DFT results

- monoclinic ZrOSe2 (P2_1/m), ISPIN = 1: r2SCAN+rVV10 density 5.39 g/cm³, cohesive energy 5.41 eV/atom
- amorphous Fe72Si14P7Ta7: r2SCAN (remark: a learned potential made the glass) density 7.985 g/cm³, mean coordination 12.335, mean bond length 2.593 Å, formation energy -0.092 eV/atom
- triclinic BaNi2TiO6 (P1): r2SCAN+U density 5.71 g/cm³, energy above competing phases 50 meV/atom
- tetragonal SrPt2SnSi (P4/nmm): r2SCAN density 10.1 g/cm³
- hexagonal NaSm3SiTe3S4 (P6_3): HSE06 density 5.54 g/cm³, energy above competing phases 71 meV/atom
- tetragonal NiRhPt2 (P4/mmm): r2SCAN density 16.46 g/cm³, energy above competing phases 20 meV/atom, cohesive energy 5.44 eV/atom, states at Fermi level 1.17 per eV per atom
- melt-quenched amorphous Al0.62Y0.15Zr0.13La0.1O1.56: r2SCAN+rVV10 (remark: a learned potential made the glass) density 4.14 g/cm³
- rhombohedral ZrGeSi2Te6 (R3): optB88-vdW density 5.24 g/cm³, energy above competing phases 6 meV/atom
- Tl2S (P-3m1): HSE06+D3 density 8.42 g/cm³, energy above competing phases 20 meV/atom [lab value: Tl2S (carlinite, R-3): density 8.39 g/cm³ (single crystal)]
- rhombohedral Li15Nb16O48 (R3): r2SCAN density 4.62 g/cm³
- tetragonal Cr8B (I4/mmm): r2SCAN density 6.24 g/cm³, energy above competing phases 306 meV/atom, cohesive energy 3.58 eV/atom, states at Fermi level 0.36 per eV per atom
- rhombohedral NaGd4S5 (R-3m): r2SCAN density 6.05 g/cm³, energy above competing phases 10 meV/atom, cohesive energy 5.39 eV/atom, states at Fermi level 0.35 per eV per atom
- tetragonal Zn2SiTe4 (I-42m): r2SCAN density 5.19 g/cm³, energy above competing phases 18 meV/atom, cohesive energy 2.73 eV/atom
- CaIr5Si3 (Pnma): r2SCAN density 13.22 g/cm³, energy above competing phases 6 meV/atom, cohesive energy 6.56 eV/atom, states at Fermi level 0.25 per eV per atom
- monoclinic Ca3(AsO4)2 (calcium arsenate) (C2/m): r2SCAN density 3.75 g/cm³ [lab value: Ca3(AsO4)2 (R3c): density 3.62 g/cm³ (293 K)]
- tetragonal Ce3BiO4 (P4/mmm): revTPSS density 7.90 g/cm³, states at Fermi level 1.32 per eV per atom
- triclinic Si2S5 (P-1): r2SCAN+rVV10 density 2.07 g/cm³, energy above competing phases 21 meV/atom, cohesive energy 4.20 eV/atom
- Cu2HgSiS4 (I-42m): r2SCAN+rVV10 density 5.30 g/cm³, energy above competing phases -5 meV/atom, cohesive energy 3.76 eV/atom [lab value: Cu2HgSiS4 (wurtz-stannite, Pmn21): density 5.218 g/cm³ (300 K, X-ray)]
- tetragonal Sr2SbH (P4/nmm): r2SCAN+rVV10 density 4.61 g/cm³, energy above competing phases -23 meV/atom, cohesive energy 3.35 eV/atom
- tetragonal CaInSe2 (P4/mmm): r2SCAN density 5.017 g/cm³, mean distance to the nearest neighbour 2.939 Å, lattice constant a 4.156 Å, lattice constant c 5.996 Å, mean distance from the In site to its 6 nearest neighbours 2.958 Å
- melt-quenched amorphous Si0.44La0.24Ti0.17Te0.15O1.88: r2SCAN+rVV10 (remark: a learned potential made the glass) density 4.214 g/cm³, Young's modulus 73.294 GPa, mean coordination of the cations 5.034, mean bond length 2.039 Å, formation energy -2.939 eV/atom
- melt-quenched amorphous As0.43S0.27Ga0.21Se0.09: r2SCAN+rVV10 (remark: a learned potential made the glass) density 4.136 g/cm³, Young's modulus 32.395 GPa, mean coordination 3.047, mean bond length 2.400 Å, formation energy -0.271 eV/atom
- triclinic BiMoSbSe5 (P1): r2SCAN+rVV10 density 6.26 g/cm³, energy above competing phases 46 meV/atom, cohesive energy 3.57 eV/atom
- rhombohedral La6TeS12 (R-3): PBEsol density 4.482 g/cm³, mean distance to the nearest neighbour 2.722 Å, lattice constant a 12.09 Å, lattice constant c 11.81 Å, mean distance from the La site to its 7 nearest neighbours 2.905 Å
- orthorhombic CaAg2Sn2Cl8 (Pnn2): r2SCAN+rVV10 density 3.70 g/cm³, energy above competing phases 58 meV/atom, cohesive energy 3.36 eV/atom
- cubic MnCl2 (manganese(II) chloride) (Fd-3m): r2SCAN+U+rVV10 density 3.00 g/cm³, energy above competing phases -520 meV/atom [lab value: MnCl2 (R-3m): density 2.98 g/cm³ (given as specific gravity)]
- tetragonal ordered CdTe0.5Se0.5 (I-42d): r2SCAN+rVV10 density 5.71 g/cm³, energy above competing phases 7 meV/atom, cohesive energy 2.57 eV/atom
- BiAsO3 (P21/c): r2SCAN density 6.84 g/cm³
- tetragonal LaNiNb2O7I (P4/mmm): r2SCAN density 5.810 g/cm³, mean distance to the nearest neighbour 2.049 Å, lattice constant a 3.907 Å, lattice constant c 11.65 Å, mean distance from the I site to its 4 nearest neighbours 2.763 Å
- rhombohedral Sr2AgP (R-3m): r2SCAN density 3.95 g/cm³, energy above competing phases 121 meV/atom, cohesive energy 3.23 eV/atom
- V (Im-3m): r2SCAN density 6.38 g/cm³, energy above competing phases -1 meV/atom, cohesive energy 4.65 eV/atom, states at Fermi level 1.67 per eV per atom [lab value: density 6110 kg/m³ (cubic, 298 K), cohesive energy 123 kcal/mol (298 K)]
- Mg2Hf2Pt4SbAs3 (C2): r2SCAN density 10.81 g/cm³, mean distance to the nearest neighbour 2.650 Å, lattice constant a 8.693 Å, lattice constant b 12.38 Å, lattice constant c 6.126 Å, β of the conventional cell 134.4 °